First-principles data

- HfV₃O₉ (hafnium vanadium oxide) (space group Cc): r2SCAN+U and HSE06 maximum thickness-shear electromechanical coupling coefficient k² 0.5 %, thin-film piezo coefficient e31f (max.) 0.23 C/m², highest figure of merit for piezoelectric energy harvesting 0.45 GPa
- CrVO₃ (chromium vanadium oxide) (space group R32): r2SCAN+U bulk modulus B0 229 GPa
- ZrMo₂Si₃C₆ (space group P3m1): DFT-HSE06 (remark: doubtful: it includes the strain energy of another functional's geometry) ΔHf 0.11 eV/atom
- NbO₂ (niobium oxide) (space group P2₁/c): DFT-r2SCAN VBM shift per unit temperature at 300 K excluding lattice expansion 0.23 meV/K, fixed-lattice zero-point renormalisation of the valence band edge 125 meV, VB edge energy shift ΔEv at 300 K excluding lattice expansion 158 meV
- F-43m SiGe(110) on P-4m2 AlInP2(100) [zincblende (110)], fit 3: r2SCAN+rVV10 with dielectric-dependent hybrid r2SCAN band edges (remark: this method missed its lab check) band offset VBM(SiGe) − VBM(AlInP₂) 1.03 eV, band offset CBM(SiGe) − CBM(AlInP₂) -0.33 eV
- Fe-Rh-Cu compound Fe₂Rh₅Cu (space group I4/mmm): r2SCAN with spin–orbit coupling magnetic polarization J (spin only) 1.05 T
- SrEuAg₂Sb₂ (strontium europium silver antimonide) (space group P-3m1): r2SCAN+rVV10 ⟨V_Bader⟩(Sr) 20.2 Å3, ⟨V_Bader⟩(Eu) 21.2 Å3, ⟨V_Bader⟩(Ag) 24.8 Å3, ⟨V_Bader⟩(Sb) 36.3 Å3
- Pt-Al compound Pt₂Al₃ (space group I4/mmm): DFT-r2SCAN lowest ω_opt(Γ) (< 0 if imaginary) 80.23 cm⁻¹
- C₁₂H₁₇ClO₃ (space group P-1): DFT-HSE06 calculated direct band gap 5.24 eV, calculated band-gap energy (incl. SOC) 5.23 eV
- Ca₃Al₂P₄ (calcium aluminum phosphide) (space group C2/c): DFT-r2SCAN volume per atom 22.3 Å^3/atom
- PdSe₂I₆ (space group P-1), (11-1)-oriented surface: r2SCAN+rVV10 γ_surf 0.22 J/m²
- HgZn₂Se₃ (mercury zinc selenide) (space group Cc): DFT-HSE06 calculated direct band gap 1.44 eV, calculated band-gap energy (incl. SOC) 1.31 eV, calculated SOC-corrected minimum direct gap 1.31 eV
- RhGe₄ (rhodium germanide) (space group P3₁21): DFT-r2SCAN shear modulus μ 54 GPa, Young's modulus E 140 GPa
- Fr₂LaAgBr₆ (francium lanthanum silver bromide) (space group Fm-3m): DFT-HSE06 calculated band-gap energy 4.54 eV
- YbNb₂O₆ (ytterbium niobium oxide) (space group C2/m): DFT-r2SCAN magnetisation μ0M 0.002 T, DOS spin polarization at EF -87 %
- AuGaSe₂ (gold gallium selenide) (space group Cc), (010)-oriented surface: r2SCAN+rVV10 VBM depth below vacuum 5.74 eV